Simulation summary

LiIr4Al3(100) surface [I4/mmm] | r2SCAN+rVV10 | WF 4.89 eV
Fe3C-type Pt3Si(100) surface, 11.0-Å-thick slab | HSEsol | WF 5.08 eV
CsNdCuTe3 [Cmcm], (100) surface | r2SCAN | WF 4.33 eV
Mo4C3(11-20) surface [R3m], 7.5-Å-thick slab | N12 | WF 3.98 eV
Pt2Ag5, (100) film, about 9 Å thick ({310} on the underlying cubic axes), with Au for the outermost Ag | LDA | WF 5.56 eV
CaNi2P4(100) surface [Fddd], 6.4-Å-thick slab | r2SCAN+rVV10 | WF 4.37 eV
IrAl4Ge [I41/amd], (112) surface, ending in Al over Al and IrGe | r2SCAN | WF 4.37 eV
NaV3(PO4)3(101) surface [Ima2], O termination above V and 5 O | r2SCAN | WF 5.63 eV
La16Ni8O33(001) surface [I-4], 4 O termination above 4 La, O and Ni4O7 | r2SCAN | WF 3.20 eV
L12 Pd3Au(221) surface | r2SCAN | WF 5.04 eV
BaInAs(110) surface [P4/nmm] | r2SCAN+rVV10 | WF 3.72 eV
antiperovskite Ca3AuN(211) surface | r2SCAN | WF 2.48 eV